Task: estimate the r2SCAN+U result for Li₂Cu₂TeO₆ [C2/m, #12].
Answer: ΔE_f -1.42 eV per atom